Calculated properties

compound; space group; system; functional; median free path (heat carriers) [nm]; median speed (heat carriers) [km/s]; median lifetime (heat carriers) [ps]
orthorhombic NiBi2O6; Pnnm, orthorhombic; for T = 600 K; r2SCAN+U; 37; 2.6; 12